When HfTa3N6 (P21/m) is calculated with PBEsol+DMFT at 600 K, the magnetic ions' share of the states at the poorer edge of the gap by DMFT, taken as 0 if there is no gap or a wide band sets it is 0.00 %. When TiLaN₂ (P4/nmm) (double counting: following, bands: pbesol, kelvin: 600) is calculated with PBEsol+DMFT at 600 K, the magnetic ions' share of the states at the poorer edge of the gap by DMFT, taken as 0 if there is no gap or a wide band sets it is 0.00 %. When titanium borate (C2/c) (double counting: following, bands: r2scan, kelvin: 600) is calculated with r2SCAN+DMFT at 600 K, the magnetic ions' share of the states at the poorer edge of the gap by DMFT, taken as 0 if there is no gap or a wide band sets it is 93 %. We ran r2SCAN+DMFT at 600 K with a fixed double counting on TlPd₂CoH (Pmmm) (double counting: fixed, bands: r2scan, kelvin: 600) and found that its magnetic ions' share of the states at the poorer edge of the gap by DMFT, taken as 0 if there is no gap or a wide band sets it is 0.00 %. When Cr5S8 (C2/m) is calculated with PBEsol+DMFT at 600 K with a fixed double counting, the magnetic ions' share of the states at the poorer edge of the gap by DMFT, taken as 0 if there is no gap or a wide band sets it is 0.00 % and the mean lasting moment of the Cr atoms by DMFT is 2.86 μB. When AuCuPd₄Ni₂ (P4/mmm) (double counting: fixed, bands: pbesol, kelvin: 600) is calculated with PBEsol+DMFT at 600 K with a fixed double counting, the magnetic ions' share of the states at the poorer edge of the gap by DMFT, taken as 0 if there is no gap or a wide band sets it is 0.00 %. When orthorhombic MnCoSi (Pnma) (double counting: fixed, bands: r2scan, kelvin: 600) is calculated with r2SCAN+DMFT at 600 K with a fixed double counting, the magnetic ions' share of the states at the poorer edge of the gap by DMFT, taken as 0 if there is no gap or a wide band sets it is 0.00 %. We ran r2SCAN+DMFT at 600 K with a fixed double counting on SnMnFe₂ (Cmcm) (double counting: fixed, bands: r2scan, kelvin: 600) and found that its magnetic ions' share of the states at the poorer edge of the gap by DMFT, taken as 0 if there is no gap or a wide band sets it is 0.00 % and its mean lasting moment of the Mn atoms by DMFT is 2.93 μB.